Ag₂MnF₆ (P3̄) | r²SCAN+U | C15 11.3 GPa
Zr3PtP (Cmcm) | DFT-r2SCAN | C11 217 GPa | C12 113 GPa | C13 91.9 GPa | C22 166 GPa | C23 108 GPa | C33 234 GPa
RhZn₂Ga (P2₁/m) | DFT-r2SCAN | C11 193 GPa | C12 103 GPa | C13 84.2 GPa | C22 225 GPa | C23 99.1 GPa | C33 246 GPa
C₁₀H₈Br₂CdI₂N₂ (P2₁/c) | r²SCAN+rVV10 | C46 6.2 GPa
MnPdPt2 (P4/mmm) | DFT-r2SCAN | C11 276 GPa | C12 180 GPa | C13 161 GPa | C33 261 GPa | C44 103 GPa | C66 119 GPa
La2TeO5 (P21/c) | DFT-r2SCAN | C44 42.9 GPa | C55 50.3 GPa | C66 40.2 GPa | C15 13.2 GPa | C25 9.4 GPa | C35 17.0 GPa
VOF (P2₁) | r²SCAN+U | C11 204 GPa | C12 144 GPa | C13 127 GPa | C22 208 GPa | C23 129 GPa | C33 330 GPa
Th₃P₄ (I4̄3d) | DFT-r2SCAN | C11 195 GPa | C12 68.5 GPa | C44 58.3 GPa
ScMgCuAg (F-43m) | DFT-r2SCAN | C11 113 GPa | C12 69.5 GPa | C44 49.8 GPa
wurtzstannite Cu₂ZnSiSe₄ | DFT-r2SCAN | C44 26.9 GPa | C55 26.4 GPa | C66 29.3 GPa
Rb₂Ti₆O₁₃ (C2/m) | DFT-r2SCAN | C44 73.2 GPa | C55 44.5 GPa | C66 64.3 GPa | C15 9.7 GPa | C25 2.7 GPa | C35 19.1 GPa
SrGa₂(SeO₃)₄ (P1̄) | DFT-r2SCAN | C24 11.3 GPa | C25 -4.6 GPa | C26 1.1 GPa | C34 5.2 GPa | C35 4.0 GPa | C36 9.5 GPa